Calculated properties

HSE06+SOC run on As6 Ba2 O11 (P1, #1), electron transport finished: Seebeck coefficient at 300 K and a carrier concentration of 1e+18 cm⁻³ = -687 μV/K, Seebeck coefficient at 300 K and a carrier concentration of 1e+19 cm⁻³ = -489 μV/K, Seebeck coefficient at 300 K and a carrier concentration of 1e+20 cm⁻³ = -290 μV/K, Seebeck coefficient at 300 K and a carrier concentration of 1e+21 cm⁻³ = -94 μV/K
r²SCAN+SOC run on AuGeP (C2), holes (remark: The undoped crystal's own electrons and holes change the coefficient by 10 μV/K or more up to 10¹⁸ per cm³ at 600 K and up to 10¹⁹ at 900 K, and the second set's often at heavier doping and lower temperature too. Those values hang on the gap, and on giving electrons and holes the same relaxation time. r2SCAN usually makes a gap too narrow. HSE06 gives these bands a gap of 0.57 eV) finished: Seebeck coefficient at 300 K and a carrier concentration of 1e+18 cm⁻³ = 460 μV/K, Seebeck coefficient at 300 K and a carrier concentration of 1e+19 cm⁻³ = 270 μV/K, Seebeck coefficient at 300 K and a carrier concentration of 1e+20 cm⁻³ = 129 μV/K, Seebeck coefficient at 300 K and a carrier concentration of 1e+21 cm⁻³ = 44 μV/K
HSE06+SOC run on Bi6 O20 P4 Pb1 (P-1, #2), electron transport finished: Seebeck coefficient at 300 K and a carrier concentration of 1e+18 cm⁻³ = -594 μV/K, Seebeck coefficient at 300 K and a carrier concentration of 1e+19 cm⁻³ = -396 μV/K, Seebeck coefficient at 300 K and a carrier concentration of 1e+20 cm⁻³ = -206 μV/K, Seebeck coefficient at 300 K and a carrier concentration of 1e+21 cm⁻³ = -56 μV/K
HSE06+SOC run on O7 Sc3 V1 (C222_1, #20), hole-type charge carriers finished: Seebeck coefficient at 300 K and a carrier concentration of 1e+18 cm⁻³ = 563 μV/K, Seebeck coefficient at 300 K and a carrier concentration of 1e+19 cm⁻³ = 366 μV/K, Seebeck coefficient at 300 K and a carrier concentration of 1e+20 cm⁻³ = 186 μV/K, Seebeck coefficient at 300 K and a carrier concentration of 1e+21 cm⁻³ = 90 μV/K
r²SCAN+SOC run on Sb2O3 (Pccn), electrons finished: Seebeck coefficient at 300 K and a carrier concentration of 1e+18 cm⁻³ = -481 μV/K, Seebeck coefficient at 300 K and a carrier concentration of 1e+19 cm⁻³ = -286 μV/K, Seebeck coefficient at 300 K and a carrier concentration of 1e+20 cm⁻³ = -115 μV/K, Seebeck coefficient at 300 K and a carrier concentration of 1e+21 cm⁻³ = -30 μV/K
r²SCAN+SOC run on B2 Be1 Na2 O5 (C2/c, #15), hole-type charge carriers (remark: The holes are so heavy that they may hop rather than move in bands, which the calculation assumes) finished: Seebeck coefficient at 300 K and a carrier concentration of 1e+18 cm⁻³ = 785 μV/K, Seebeck coefficient at 300 K and a carrier concentration of 1e+19 cm⁻³ = 587 μV/K, Seebeck coefficient at 300 K and a carrier concentration of 1e+20 cm⁻³ = 389 μV/K, Seebeck coefficient at 300 K and a carrier concentration of 1e+21 cm⁻³ = 196 μV/K
HSE06+SOC run on C1 O7 Si1 Y2 (P-1, #2), hole-type charge carriers (remark: The holes are so heavy that they may hop rather than move in bands, which the calculation assumes) finished: Seebeck coefficient at 300 K and a carrier concentration of 1e+18 cm⁻³ = 740 μV/K, Seebeck coefficient at 300 K and a carrier concentration of 1e+19 cm⁻³ = 542 μV/K, Seebeck coefficient at 300 K and a carrier concentration of 1e+20 cm⁻³ = 345 μV/K, Seebeck coefficient at 300 K and a carrier concentration of 1e+21 cm⁻³ = 152 μV/K
HSE06+SOC run on CdO (P3m1), electrons finished: Seebeck coefficient at 300 K and a carrier concentration of 1e+18 cm⁻³ = -262 μV/K, Seebeck coefficient at 300 K and a carrier concentration of 1e+19 cm⁻³ = -99 μV/K, Seebeck coefficient at 300 K and a carrier concentration of 1e+20 cm⁻³ = -29 μV/K
r²SCAN+SOC run on vanadium diphosphide (VP2) (C2/m, #12), electron transport (remark: The undoped crystal's own electrons and holes change the coefficient by 10 μV/K or more up to 10²⁰ per cm³ at 300 K, up to 10²¹ at 600 K and up to 10²¹ at 900 K, and the second set's often at heavier doping and lower temperature too. Those values hang on the overlap, and on giving electrons and holes the same relaxation time. r2SCAN can close a real gap. HSE06 gives these bands no gap) finished: Seebeck coefficient at 300 K and a carrier concentration of 1e+18 cm⁻³ = 0 μV/K, Seebeck coefficient at 300 K and a carrier concentration of 1e+19 cm⁻³ = -1 μV/K, Seebeck coefficient at 300 K and a carrier concentration of 1e+20 cm⁻³ = -10 μV/K, Seebeck coefficient at 300 K and a carrier concentration of 1e+21 cm⁻³ = -41 μV/K
r²SCAN+SOC run on Ba3 O9 Ti1 Zr2 (P-3m1, #164), hole-type charge carriers finished: Seebeck coefficient at 300 K and a carrier concentration of 1e+18 cm⁻³ = 742 μV/K, Seebeck coefficient at 300 K and a carrier concentration of 1e+19 cm⁻³ = 544 μV/K, Seebeck coefficient at 300 K and a carrier concentration of 1e+20 cm⁻³ = 347 μV/K, Seebeck coefficient at 300 K and a carrier concentration of 1e+21 cm⁻³ = 161 μV/K
HSE06+SOC run on Ca2 O6 Ti1 Zr1 (P2_1/c, #14), hole-type charge carriers finished: Seebeck coefficient at 300 K and a carrier concentration of 1e+18 cm⁻³ = 660 μV/K, Seebeck coefficient at 300 K and a carrier concentration of 1e+19 cm⁻³ = 464 μV/K, Seebeck coefficient at 300 K and a carrier concentration of 1e+20 cm⁻³ = 283 μV/K, Seebeck coefficient at 300 K and a carrier concentration of 1e+21 cm⁻³ = 160 μV/K
r²SCAN+SOC run on Ag1 Ga1 S1 Te1 (Cc, #9), electron transport finished: Seebeck coefficient at 300 K and a carrier concentration of 1e+18 cm⁻³ = -240 μV/K, Seebeck coefficient at 300 K and a carrier concentration of 1e+19 cm⁻³ = -86 μV/K, Seebeck coefficient at 300 K and a carrier concentration of 1e+20 cm⁻³ = -24 μV/K
HSE06+SOC run on Li8CeO6 (R-3), holes finished: Seebeck coefficient at 300 K and a carrier concentration of 1e+18 cm⁻³ = 752 μV/K, Seebeck coefficient at 300 K and a carrier concentration of 1e+19 cm⁻³ = 554 μV/K, Seebeck coefficient at 300 K and a carrier concentration of 1e+20 cm⁻³ = 356 μV/K, Seebeck coefficient at 300 K and a carrier concentration of 1e+21 cm⁻³ = 162 μV/K